Electron carriers in Cu4InY (F-43m) was studied in HSE06 with spin–orbit coupling, where its maximum power factor per unit relaxation time (PF/τ) at 300 K equals 3.3 ×10¹⁰ W/(m K² s), its maximum power factor per unit relaxation time (PF/τ) at 600 K equals 14 ×10¹⁰ W/(m K² s) and its maximum power factor per unit relaxation time (PF/τ) at 900 K equals 36 ×10¹⁰ W/(m K² s).

Within r2SCAN with spin–orbit coupling, holes in Zn2SeS (R3m) is found to have a maximum power factor divided by relaxation time at 300 K with a Seebeck coefficient magnitude of at least 100 μV/K of 5.3 ×10¹⁰ W/(m K² s) and a maximum power factor divided by relaxation time at 600 K with a Seebeck coefficient magnitude of at least 100 μV/K of 22 ×10¹⁰ W/(m K² s).

Within r2SCAN with spin–orbit coupling, electrons in HfOSe (P213) is found to have a maximum power factor divided by relaxation time at 300 K with a Seebeck coefficient magnitude of at least 100 μV/K of 15 ×10¹⁰ W/(m K² s).

Within HSE06 with spin–orbit coupling, electron carriers in B4Mg (Pnma) is found to have a maximum power factor per unit relaxation time (PF/τ) at 300 K of 20 ×10¹⁰ W/(m K² s), a maximum power factor per unit relaxation time (PF/τ) at 600 K of 47 ×10¹⁰ W/(m K² s) and a maximum power factor per unit relaxation time (PF/τ) at 900 K of 71 ×10¹⁰ W/(m K² s).

Electron carriers in Ag3F7Si (Cm) was studied in r2SCAN with spin–orbit coupling, where its maximum power factor per unit relaxation time (PF/τ) at 300 K equals 3.3 ×10¹⁰ W/(m K² s), its maximum power factor per unit relaxation time (PF/τ) at 600 K equals 9.0 ×10¹⁰ W/(m K² s) and its maximum power factor per unit relaxation time (PF/τ) at 900 K equals 16 ×10¹⁰ W/(m K² s).

Within r2SCAN with spin–orbit coupling, electron carriers in BaGeSr (Pnma) (remark: The undoped crystal's own electrons and holes change the coefficient by 10 μV/K or more up to 10¹⁸ per cm³ at 300 K, up to 10¹⁹ at 600 K and up to 10¹⁹ at 900 K, and the second set's often at heavier doping and lower temperature too. Those values hang on the gap, and on giving electrons and holes the same relaxation time. r2SCAN usually makes a gap too narrow. HSE06 gives these bands a gap of 0.36 eV) is found to have a maximum power factor per unit relaxation time (PF/τ) at 300 K of 2.1 ×10¹⁰ W/(m K² s).

Valence-band holes in Ca2O10Si2SnTi (P-1) was studied in r2SCAN with spin–orbit coupling, where its maximum power factor per unit relaxation time (PF/τ) at 300 K equals 15 ×10¹⁰ W/(m K² s), its maximum power factor per unit relaxation time (PF/τ) at 600 K equals 19 ×10¹⁰ W/(m K² s) and its maximum power factor per unit relaxation time (PF/τ) at 900 K equals 20 ×10¹⁰ W/(m K² s).

Within r2SCAN with spin–orbit coupling, valence-band holes in Ag3Se2TaTe2 (Cmm2) is found to have a maximum power factor divided by relaxation time at 300 K with a Seebeck coefficient magnitude of at least 100 μV/K of 2.8 ×10¹⁰ W/(m K² s) and a maximum power factor divided by relaxation time at 600 K with a Seebeck coefficient magnitude of at least 100 μV/K of 21 ×10¹⁰ W/(m K² s).

Electrons in Li2Nb4O11 (C2/c) was studied in r2SCAN with spin–orbit coupling, where its maximum power factor per unit relaxation time (PF/τ) at 300 K equals 15 ×10¹⁰ W/(m K² s) and its maximum power factor per unit relaxation time (PF/τ) at 600 K equals 20 ×10¹⁰ W/(m K² s).

Valence-band holes in Ca5Ge2N6 (C2/c) was studied in HSE06 with spin–orbit coupling, where its maximum power factor per unit relaxation time (PF/τ) at 300 K equals 8.8 ×10¹⁰ W/(m K² s), its maximum power factor per unit relaxation time (PF/τ) at 600 K equals 15 ×10¹⁰ W/(m K² s) and its maximum power factor per unit relaxation time (PF/τ) at 900 K equals 18 ×10¹⁰ W/(m K² s).

Within r2SCAN with spin–orbit coupling, electrons in TlSbF6 (R-3m) is found to have a maximum power factor per unit relaxation time (PF/τ) at 300 K of 12 ×10¹⁰ W/(m K² s), a maximum power factor per unit relaxation time (PF/τ) at 600 K of 30 ×10¹⁰ W/(m K² s) and a maximum power factor per unit relaxation time (PF/τ) at 900 K of 44 ×10¹⁰ W/(m K² s).

Within r2SCAN with spin–orbit coupling, holes in ZnBeTe2 (Pmn21) is found to have a maximum power factor divided by relaxation time at 300 K with a Seebeck coefficient magnitude of at least 100 μV/K of 2.8 ×10¹⁰ W/(m K² s) and a maximum power factor divided by relaxation time at 600 K with a Seebeck coefficient magnitude of at least 100 μV/K of 12 ×10¹⁰ W/(m K² s).

Within HSE06 with spin–orbit coupling, electron carriers in spinel N4Sn3 (Fd-3m) is found to have a maximum power factor per unit relaxation time (PF/τ) at 300 K of 1.5 ×10¹⁰ W/(m K² s), a maximum power factor per unit relaxation time (PF/τ) at 600 K of 4.1 ×10¹⁰ W/(m K² s) and a maximum power factor per unit relaxation time (PF/τ) at 900 K of 7.4 ×10¹⁰ W/(m K² s).

Within HSE06 with spin–orbit coupling, valence-band holes in Se2Zr (R-3m) is found to have a maximum power factor per unit relaxation time (PF/τ) at 300 K of 7.1 ×10¹⁰ W/(m K² s), a maximum power factor per unit relaxation time (PF/τ) at 600 K of 20 ×10¹⁰ W/(m K² s) and a maximum power factor per unit relaxation time (PF/τ) at 900 K of 35 ×10¹⁰ W/(m K² s).

Electron carriers in Mg2N2Sr (P-3m1) was studied in HSE06 with spin–orbit coupling, where its maximum power factor divided by relaxation time at 300 K with a Seebeck coefficient magnitude of at least 100 μV/K equals 10 ×10¹⁰ W/(m K² s).

Valence-band holes in Cu3KTe2 (C2/m) was studied in r2SCAN with spin–orbit coupling (remark: The undoped crystal's own electrons and holes change the coefficient by 10 μV/K or more up to 10¹⁸ per cm³ at 900 K, and the second set's often at heavier doping and lower temperature too. Those values hang on the gap, and on giving electrons and holes the same relaxation time. r2SCAN usually makes a gap too narrow. HSE06 gives these bands a gap of 1.28 eV), where its maximum power factor per unit relaxation time (PF/τ) at 300 K equals 11 ×10¹⁰ W/(m K² s) and its maximum power factor per unit relaxation time (PF/τ) at 600 K equals 22 ×10¹⁰ W/(m K² s).

Within HSE06 with spin–orbit coupling, electron carriers in CuS2ScSeSr (Cmcm) is found to have a maximum power factor per unit relaxation time (PF/τ) at 300 K of 4.4 ×10¹⁰ W/(m K² s), a maximum power factor per unit relaxation time (PF/τ) at 600 K of 13 ×10¹⁰ W/(m K² s) and a maximum power factor per unit relaxation time (PF/τ) at 900 K of 24 ×10¹⁰ W/(m K² s).

Within HSE06 with spin–orbit coupling, electron carriers in Ba2Sn (Pnma) is found to have a maximum power factor per unit relaxation time (PF/τ) at 300 K of 4.2 ×10¹⁰ W/(m K² s), a maximum power factor per unit relaxation time (PF/τ) at 600 K of 11 ×10¹⁰ W/(m K² s) and a maximum power factor per unit relaxation time (PF/τ) at 900 K of 19 ×10¹⁰ W/(m K² s).

Within r2SCAN with spin–orbit coupling, valence-band holes in AlGa2N3 (Imm2) is found to have a maximum power factor per unit relaxation time (PF/τ) at 300 K of 26 ×10¹⁰ W/(m K² s), a maximum power factor per unit relaxation time (PF/τ) at 600 K of 68 ×10¹⁰ W/(m K² s) and a maximum power factor per unit relaxation time (PF/τ) at 900 K of 110 ×10¹⁰ W/(m K² s).

Holes in Ba3Sr3As4P2 (P-62m) was studied in r2SCAN with spin–orbit coupling (remark: The undoped crystal's own electrons and holes change the coefficient by 10 μV/K or more up to 10¹⁸ per cm³ at 600 K and up to 10¹⁹ at 900 K, and the second set's often at heavier doping and lower temperature too. Those values, of which some even have their sign reversed, hang on the gap, and on giving electrons and holes the same relaxation time. r2SCAN usually makes a gap too narrow. HSE06 gives these bands a gap of 0.87 eV), where its maximum power factor per unit relaxation time (PF/τ) at 300 K equals 4.3 ×10¹⁰ W/(m K² s), its maximum power factor per unit relaxation time (PF/τ) at 600 K equals 12 ×10¹⁰ W/(m K² s) and its maximum power factor per unit relaxation time (PF/τ) at 900 K equals 16 ×10¹⁰ W/(m K² s).

Within HSE06 with spin–orbit coupling, electrons in Sr2Nb2O7 (Cmc21) is found to have a maximum power factor per unit relaxation time (PF/τ) at 300 K of 5.5 ×10¹⁰ W/(m K² s), a maximum power factor per unit relaxation time (PF/τ) at 600 K of 15 ×10¹⁰ W/(m K² s) and a maximum power factor per unit relaxation time (PF/τ) at 900 K of 25 ×10¹⁰ W/(m K² s).

Valence-band holes in Cu2O3Si (Imm2) was studied in r2SCAN with spin–orbit coupling (remark: The undoped crystal's own electrons and holes change the coefficient by 10 μV/K or more up to 10¹⁸ per cm³ at 600 K and up to 10¹⁹ at 900 K, and the second set's often at heavier doping and lower temperature too. Those values, of which some even have their sign reversed, hang on the gap, and on giving electrons and holes the same relaxation time. r2SCAN usually makes a gap too narrow. HSE06 gives these bands a gap of 2.34 eV; The holes are so heavy that they may hop rather than move in bands, which the calculation assumes), where its maximum power factor per unit relaxation time (PF/τ) at 300 K equals 16 ×10¹⁰ W/(m K² s), its maximum power factor per unit relaxation time (PF/τ) at 600 K equals 22 ×10¹⁰ W/(m K² s) and its maximum power factor per unit relaxation time (PF/τ) at 900 K equals 20 ×10¹⁰ W/(m K² s).

Within HSE06 with spin–orbit coupling, electron carriers in AgCuHgS4Si (I-4) is found to have a maximum power factor per unit relaxation time (PF/τ) at 300 K of 3.8 ×10¹⁰ W/(m K² s), a maximum power factor per unit relaxation time (PF/τ) at 600 K of 14 ×10¹⁰ W/(m K² s) and a maximum power factor per unit relaxation time (PF/τ) at 900 K of 26 ×10¹⁰ W/(m K² s).

Within r2SCAN with spin–orbit coupling, holes in BaAs2P (C2/m) (remark: The undoped crystal's own electrons and holes change the coefficient by 10 μV/K or more up to 10¹⁸ per cm³ at 600 K and up to 10¹⁹ at 900 K, and the second set's often at heavier doping and lower temperature too. Those values, of which some even have their sign reversed, hang on the gap, and on giving electrons and holes the same relaxation time. r2SCAN usually makes a gap too narrow. HSE06 gives these bands a gap of 0.91 eV) is found to have a maximum power factor per unit relaxation time (PF/τ) at 300 K of 6.3 ×10¹⁰ W/(m K² s), a maximum power factor per unit relaxation time (PF/τ) at 600 K of 16 ×10¹⁰ W/(m K² s) and a maximum power factor per unit relaxation time (PF/τ) at 900 K of 25 ×10¹⁰ W/(m K² s).